Simulation summary

| Crystal | Space group | Case | Functional | Remark | Result |
|---|---|---|---|---|---|
| Al₃GaW₃Ge₂ | C2 | - | r²SCAN | - | E_form -0.07 eV per atom |
| Nb₅Si₃ (pentaniobium trisilicide) | I4/mcm | neutral Si monovacancy, 8h position, fractional coordinates 0.37, 0.87, 0, under silicon-rich conditions | r²SCAN | - | formation energy of the unrelaxed defect 3.13 eV; net magnetic moment change Δμ 0.0 μ_B |
| ordered Hg₀.₂₅Cd₀.₇₅Se | Pmn2₁ | Hg monovacancy | r2SCAN+rVV10 with HSE06 band edges | further charges may be stable | (2-/1-) charge transition level above the VBM 0.65 eV; (2-/1-) charge transition level below the CBM 0.49 eV |
| BiTeI (bismuth telluride iodide) | P3m1 | - | r2SCAN with spin-orbit coupling | - | overall uniaxial spin fraction at the conduction band minimum in r²SCAN 50 %; valence-band-edge valley splitting calculated with r²SCAN 0.000 meV |